Crystal & Space group & Case & Method & Remark & Result \\
\hline
alpha-lanthanum dicarbide & - & - & DFT-r2SCAN & - & D(E) averaged from about 0.2 eV below to about 0.2 eV above E$_F$ 0.284 states/eV per atom; avg. Fermi velocity v$_F$ 8.632 10⁵ m/s \\
MoTiN & #160 & - & DFT (LDA) & - & D(E) averaged from about 0.2 eV below to about 0.2 eV above E$_F$ 0.559 states/eV per atom; avg. Fermi velocity v$_F$ 3.748 10⁵ m/s \\
titanium (Ti) & #191 & pressurized to 12 GPa & DFT-PBEsol & doubtful: the average over energy may be far from the value at the Fermi level itself, and can even change the other way & D(E) averaged from about 0.2 eV below to about 0.2 eV above E$_F$ 0.920 states/eV per atom \\
Cd$_2$SrSb$_2$ & #164 & - & DFT-PBEsol & doubtful & D(E) averaged from about 0.2 eV below to about 0.2 eV above E$_F$ 0.025 states/eV per atom \\
PtRuZrSi$_2$ & #119 & - & DFT-r2SCAN & - & D(E) averaged from about 0.2 eV below to about 0.2 eV above E$_F$ 0.351 states/eV per atom; Hill shear modulus 102.4 GPa; Young's modulus (Voigt–Reuss–Hill average) 263.7 GPa; elastic modulus C$_{11}$ 335.4 GPa; elastic modulus C$_{12}$ 150.0 GPa; elastic modulus C$_{13}$ 130.5 GPa \\
B2 GaCo & - & - & DFT-PBEsol & - & D(E) averaged from about 0.2 eV below to about 0.2 eV above E$_F$ 0.595 states/eV per atom; avg. Fermi velocity v$_F$ 2.768 10⁵ m/s; Hill shear modulus 74.85 GPa; Young's modulus (Voigt–Reuss–Hill average) 199.8 GPa; elastic modulus C$_{11}$ 248.5 GPa; elastic modulus C$_{12}$ 177.7 GPa \\
FeMnSr$_2$O$_6$ & #123 & sheared by +0.75% between the [110] and [001] axes & DFT-PBEsol & - & D(E) averaged from about 0.2 eV below to about 0.2 eV above E$_F$ 0.275 states/eV per atom; spin polarization P close to the Fermi level 32.23 %; maximum atom-resolved spin moment 2.791 Bohr magnetons; strain energy E$_s$ 0.214 meV atom⁻¹; shearing stress (τ) 0.846 GPa \\
TiGeSi (001) & #15 & film thickness 4.3 Å & DFT-PBEsol & - & D(E) averaged from about 0.2 eV below to about 0.2 eV above E$_F$ 0.772 states/eV per atom \\
VMoC$_2$ & #160 & - & DFT-PBE & - & D(E) averaged from about 0.2 eV below to about 0.2 eV above E$_F$ 0.688 states/eV per atom; avg. Fermi velocity v$_F$ 3.368 10⁵ m/s \\
hafnium dichloride (HfCl$_2$) & #225 & - & DFT (LDA) & - & D(E) averaged from about 0.2 eV below to about 0.2 eV above E$_F$ 1.339 states/eV per atom; avg. Fermi velocity v$_F$ 1.972 10⁵ m/s \\
lanthanum platinum borocarbide (LaPt$_2$B$_2$C) & #139 & - & DFT-PBE & - & D(E) averaged from about 0.2 eV below to about 0.2 eV above E$_F$ 0.361 states/eV per atom \\
AlNiCoTi (110) & #99 & film thickness 8.3 Å & DFT-r2SCAN & - & D(E) averaged from about 0.2 eV below to about 0.2 eV above E$_F$ 0.683 states/eV per atom \\
Zr2Ni & I4/mcm & - & DFT-r2SCAN & - & D(E) averaged from about 0.2 eV below to about 0.2 eV above E$_F$ 0.932 states/eV per atom; intraband plasma frequency ω$_p$ (isotropic average) 3.080 eV; basal-plane Drude plasma energy ħω_p 3.293 eV; c-axis unscreened plasma energy 2.601 eV; bulk resistivity × MFP, directional mean 14.49 10⁻¹⁶ Ω m²; ρ$_{0λ}$ within the basal plane 13.32 10⁻¹⁶ Ω m² \\
antifluorite Mg2Sn & Fm-3m & - & DFT-PBE & doubtful & D(E) averaged from about 0.2 eV below to about 0.2 eV above E$_F$ 0.088 states/eV per atom \\
gray tin (tin) & - & under biaxial strain of +3% in the (001) plane & DFT-r2SCAN & - & D(E) averaged from about 0.2 eV below to about 0.2 eV above E$_F$ 0.050 states/eV per atom; strain energy E$_s$ 12.78 meV atom⁻¹; average in-plane normal stress (+ tensile, − compressive) 1.819 GPa \\
hcp rhenium & #194 & pressurized to 2 GPa & LDA (VWN) & - & D(E) averaged from about 0.2 eV below to about 0.2 eV above E$_F$ 0.849 states/eV per atom; avg. Fermi velocity v$_F$ 5.631 10⁵ m/s \\
SnAuLa & #186 & - & DFT-PBE & doubtful & D(E) averaged from about 0.2 eV below to about 0.2 eV above E$_F$ 0.140 states/eV per atom \\
WZrTe$_8$ & #89 & - & DFT-PBEsol & - & D(E) averaged from about 0.2 eV below to about 0.2 eV above E$_F$ 0.281 states/eV per atom \\
ZnLa & #221 & under biaxial strain of -1% in the (110) plane & DFT-PBEsol & - & D(E) averaged from about 0.2 eV below to about 0.2 eV above E$_F$ 0.993 states/eV per atom; avg. Fermi velocity v$_F$ 4.482 10⁵ m/s; intraband plasma frequency ω$_p$ (isotropic average) 5.154 eV; bulk resistivity × MFP, directional mean 10.49 10⁻¹⁶ Ω m²; strain energy E$_s$ 1.719 meV atom⁻¹; average in-plane normal stress (+ tensile, − compressive) -1.140 GPa \\
YB2 & I4/mmm & - & r2SCAN+rVV10 & - & D(E) averaged from about 0.2 eV below to about 0.2 eV above E$_F$ 0.546 states/eV per atom; avg. Fermi velocity v$_F$ 5.356 10⁵ m/s \\
Ga2Cu & P-3m1 & - & DFT-PBEsol & - & D(E) averaged from about 0.2 eV below to about 0.2 eV above E$_F$ 0.263 states/eV per atom; avg. Fermi velocity v$_F$ 10.93 10⁵ m/s; Hill shear modulus 33.49 GPa; Young's modulus (Voigt–Reuss–Hill average) 89.69 GPa; elastic modulus C$_{11}$ 111.8 GPa; elastic modulus C$_{12}$ 76.01 GPa \\
Ga$_2$Y & #191 & pressurized to 2 GPa & DFT-PBEsol & - & D(E) averaged from about 0.2 eV below to about 0.2 eV above E$_F$ 0.421 states/eV per atom; avg. Fermi velocity v$_F$ 6.274 10⁵ m/s; intraband plasma frequency ω$_p$ (isotropic average) 4.901 eV; basal-plane Drude plasma energy ħω_p 5.218 eV; c-axis unscreened plasma energy 4.194 eV; bulk resistivity × MFP, directional mean 14.27 10⁻¹⁶ Ω m² \\
yttrium nickel borocarbide (YNi$_2$B$_2$C) & #139 & under biaxial strain of -3% in the (001) plane & DFT-PBE & - & D(E) averaged from about 0.2 eV below to about 0.2 eV above E$_F$ 0.486 states/eV per atom; strain energy E$_s$ 19.88 meV atom⁻¹; average in-plane normal stress (+ tensile, − compressive) -10.72 GPa \\
CaBa$_2$N$_2$ & #139 & - & DFT-PBEsol & doubtful & D(E) averaged from about 0.2 eV below to about 0.2 eV above E$_F$ 0.720 states/eV per atom \\